Computed values

Ga1 Mg6 O8 (space group Fm-3m); r2SCAN; bulk elastic modulus 148 GPa
Sc1 Si1 Te1 (space group P4/nmm), spin-unpolarized; r2SCAN; volume per atom 22 Å³ per atom
VNi (space group P4/mmm); r2SCAN+SOC; calculated bandgap energy 0.0 eV
Ba2YCr3O8 (space group P4/mmm); r2SCAN+U; volume per atom 13 Å³ per atom
In1 Mg1 Pd1 Sb3 (space group R3m); r2SCAN+rVV10; ρ_calc 6.36 g/cm3; formation energy ΔE_cp relative to the most competing phases 151 meV atom⁻¹; E_coh per atom 3.12 eV atom⁻¹; density of states at the Fermi level 0.54 per eV per atom
Al1 As3 Ga3 N1 (space group Pm); MACE-MPA-0+D3(BJ) (machine-learned potential); lowest zone-centre optic mode frequency (negative when imaginary) 64.93 cm⁻¹
Mg2FeO4 (space group Cmmm); r2SCAN+U; net magnetic moment μ 0.0 Bohr magnetons per atom
D022 titanium trialuminide, substitutional Au on the Al site (Au_Al) (site 1 of 2), sublattice concentration 1/27; BEEF-vdW (remark: doubtful: it includes the strain energy of another functional's geometry); ΔE_sub 0.9 eV
rock-salt LaBi (100) deposited on tetragonal AlInP2 (112) [zincblende (110)]; r2SCAN+rVV10 (remark: this method failed a lab check: work of separation); ideal work of separation 0.77 J m⁻²
C2 Zr3 (space group R-3m); r2SCAN; maximum on-site magnetic moment 0.10 μB; volume magnetization μ_0M 0.00 T; magnitude of the spin polarisation of the Fermi-level density of states 0.00 %; energy gain of the FM state over the most stable alternative spin configuration -13 meV per magnetic atom
Tl8PbSnTe6 (space group I4/m); HSE06; calculated direct band gap 0.31 eV
FeIr2Al8 (space group Immm); r2SCAN; average atomic basin volume of iron from Bader analysis 19.7 Å^3; average atomic basin volume of iridium from Bader analysis 37.9 Å^3; average atomic basin volume of aluminum from Bader analysis 8.2 Å^3